ordered W₀.₅Mo₀.₅O₃ [Amm2, #38] / vdW-DF-cx / conventional cell volume: 199.5 Å³ / number of atoms in the cell: 16 / volume per atom: 12.47 Å³
Heusler Cu₂MnIn / vdW-DF2 / conventional cell volume (16 atoms): 262.4 Å³ / volume per atom: 16.40 Å³
K₂MoO₄ [Fd3̄m, #227] / r2SCAN / conventional cell volume: 976.6 Å³ / number of atoms in the cell: 56 / volume per atom: 17.44 Å³
antifluorite Rb₂O / BLYP / conventional cell volume: 341.6 Å³ / number of formula units Z: 4
antiperovskite Ca₃SnO [Pm3̄m, #221] / SevenNet-0 (machine-learned potential) / conventional cell volume (5 atoms): 113.5 Å³
ZrSe₂ [P3̄m1, #164] / HSE06+D3 / conventional cell volume: 71.40 Å³ / number of atoms in the cell: 3
Ta₂O₅ [Pmmn, #59] / CHGNet 0.3.0 (machine-learned potential) / conventional cell volume (14 atoms): 198.3 Å³ / volume per atom: 14.16 Å³
CaPd₂Al [P6₃/mmc, #194] / r2SCAN / conventional cell volume: 155.7 Å³ / number of formula units Z: 2
ZnPd₂Cu [Fm3̄m, #225] / HSE06 / conventional cell volume (Z = 4): 220.2 Å³ / volume per atom: 13.76 Å³
GeSnSi₄N₈ [Pm, #6] / PET-OMAD-S (machine-learned potential) / conventional cell volume: 164.1 Å³ / number of formula units Z: 1
AuAgSn4 [P2/m] / vdW-DF-cx / conventional cell volume (6 atoms): 154.0 Å³
Fr₂Ag₃Cl₅ [C2/m, #12] / PET-MAD-S 1.6 (machine-learned potential) / conventional cell volume: 592.8 Å³ / number of atoms in the cell: 20
hcp Cd / r2SCAN (remark: doubtful: it relaxed to a cell whose proportions differ from the given one's by over 8%) / conventional cell volume: 43.54 Å³ / number of atoms in the cell: 2
α-CaF₂ / r2SCAN / conventional cell volume (Z = 4): 160.9 Å³
Zn2SSe [R3m] / PBE+D3(BJ) / conventional cell volume (hexagonal axes): 251.8 Å³ / number of atoms in the cell: 12
PbCd2Se3 [Imm2] / SevenNet-l3i5 (machine-learned potential) / conventional cell volume (12 atoms): 400.8 Å³